Simulation summary

| Formula | Space group | Case | Functional | Remark | Result |
|---|---|---|---|---|---|
| Ta8AlGaGe2 | P422 | -2.4% biaxial strain in the (001) plane | PBEsol | - | average volume per atom 16 Å³ per atom |
| PPt6Y2 | R-3m | - | r²SCAN | - | real part of the dielectric function at 633 nm -4.2; imaginary dielectric function ε2(633 nm) 24 |
| CoOSeSr | P63mc | calculated at 300 K | r²SCAN | - | κL along a in a single 100 nm grain 6.5 W/m-K; κL along b in a single 100 nm grain 6.5 W/m-K; c-axis lattice thermal conductivity of a single 100 nm grain 3.1 W/m-K |
| Al5MnRh4 | P4/mmm | - | r²SCAN | - | elastic stiffness C11 318 GPa; elastic stiffness C12 97.2 GPa; elastic stiffness C13 129 GPa; elastic stiffness C33 240 GPa; elastic stiffness C44 125 GPa; elastic stiffness C66 116 GPa |
| LaMgPt4 | F-43m | - | r²SCAN | - | partial DOS of La 5d states at EF per eV and La atom 0.24; partial DOS of La 4f states at EF per eV and La atom 0.073; partial DOS of Pt 5d states at EF per eV and Pt atom 0.36 |
| Cs3LaPu2Se6 | C2/m | - | r²SCAN+rVV10 | - | convex hull distance ΔE_hull 3 meV/atom; cohesive energy 4.43 eV/atom; volumetric mass density 6.03 g cm⁻³ |
| Br6NpRbSr | P-31c | - | HSE06 | - | calculated min. direct gap 3.83 eV |
| Ag2HfRb2Te4 | C222 | - | r²SCAN+rVV10 | - | Hf quadrupolar coupling magnitude 122 MHz; highest zero-field quadrupole resonance frequency of the Hf nuclei 26.1 MHz; Te-site Vzz 15.2 ×10²¹ V/m²; quadrupole asymmetry parameter for tellurium 0.78 |
| F3KOTi | Ama2 | - | r²SCANh | - | high-frequency relative permittivity 2.45; frequency of the lowest Γ-point optical mode 93 cm^-1; highest zone-centre phonon wavenumber with the longitudinal-optical (LO) correction 968 cm^-1 |
| Be(0001) on a TiSi2(111) (C54 structure) substrate | - | - | r²SCAN+rVV10 | - | interfacial distance 1.53 Å |
| S6Tb2Tl3Y | C2/m | - | r²SCAN+rVV10 | 4f levels left out | calculated VBM–CBM gap 1.8 eV |
| Br9Cs3Fe2 | P63/mmc | - | r²SCAN+U+rVV10 | - | square root of the c-axis mean-square displacement (MSD) of Cs at 298 K 0.171 Å; √⟨u_⊥c²⟩ of Cs at 298 K 0.162 Å; square root of the c-axis mean-square displacement (MSD) of Fe at 298 K 0.136 Å; √⟨u_⊥c²⟩ of Fe at 298 K 0.141 Å; square root of the c-axis mean-square displacement (MSD) of Br at 298 K 0.155 Å; √⟨u_⊥c²⟩ of Br at 298 K 0.152 Å |